{"formula": "Ga4AsP3(331)", "sg": "P-43m", "xc": "r2SCAN", "remark": "may be polar", "surface energy [J/m²]": 1.08}
{"formula": "Cr5MnRh6(010)", "sg": "Cmmm", "case": "11.3 Å slab", "xc": "SevenNet-l3i5 (machine-learned potential)", "remark": "not the ground state", "surface energy [J/m²]": 1.94}
{"formula": "Li2O2(20-1)", "sg": "C2/m", "case": "Li termination above O", "xc": "r2SCAN", "surface energy [J/m²]": 0.69}
{"formula": "InSn2I5(110)", "sg": "I4/mcm", "xc": "r2SCAN+rVV10", "surface energy [J/m²]": 0.25}
{"formula": "fluorite-type PtGa2(100)", "sg": "Fm-3m", "case": "a half-occupied layer of Ga termination above Pt", "xc": "r2SCAN", "surface energy [J/m²]": 1.36}
{"formula": "ilmenite NiTiO3(0001)", "case": "Ni termination above 3 O", "xc": "r2SCAN+U", "surface energy [J/m²]": 1.16}
{"formula": "OsPd11Au4Sn16(201)", "sg": "C2/m", "xc": "r2SCAN", "surface energy [J/m²]": 0.92}
{"formula": "cubic perovskite SrCoO3(221)", "xc": "r2SCAN", "surface energy [J/m²]": 1.01}
{"formula": "Sc5Co2(311)", "sg": "C2/c", "case": "ISPIN = 1", "xc": "r2SCAN", "surface energy [J/m²]": 1.37}
{"formula": "Zr2Sb(100)", "sg": "I4/mmm", "case": "6.1 Å slab", "xc": "HSE06", "remark": "doubtful: it includes the strain energy of another functional's geometry", "surface energy [J/m²]": 1.65}
{"formula": "FeMoO4(010)", "sg": "P2/c", "case": "2 O termination above Mo", "xc": "r2SCAN+U", "surface energy [J/m²]": 0.58}
{"formula": "MnNi4Al3(01-15)", "sg": "R-3m", "xc": "r2SCAN", "surface energy [J/m²]": 2.00}